Computed values

* TiGe2O6 in C222: rigid-ion Morse (force field) unit-cell volume 319.9 Å³, number of formula units Z 2
* RbKFeF5 in C2/m: PBE+U unit cell volume (32 atoms) 538.2 Å³, volume per atom 16.82 Å³
* Eu6Sn2NCl in Fm-3m: r²SCAN cell volume (Z = 4) 1150 Å³, volume per atom 28.76 Å³
* Co2GaAl in P4/mmm: r²SCAN volume of the conventional unit cell 46.08 Å³, number of formula units Z 1
* Y3Si2 in P4/mbm: GGA-PBE unit cell volume 237.5 Å³, number of atoms in the cell 10
* La2NiTiO6 in P21/c: GGA-PBE conventional cell volume (Z = 2) 247.4 Å³
* KLiAuAs in R3m: GGA-PBEsol unit cell volume (hexagonal axes, Z = 3) 300.0 Å³
* YAl3O6 in R3: DFT-LDA unit cell volume (hexagonal axes) 279.8 Å³, number of formula units Z 3
* MgFe2O3 in C2/m: GGA-PBEsol cell volume 227.1 Å³, number of formula units Z 4, volume per atom 9.461 Å³
* R8 Ge in R-3: AM05 cell volume (hexagonal axes) 506.1 Å³, number of atoms in the cell 24
* CdO in Pm-3n: GGA-PBEsol cell volume 240.7 Å³, number of formula units Z 6
* AuPO4 in I-4: r²SCAN unit cell volume (Z = 2) 149.6 Å³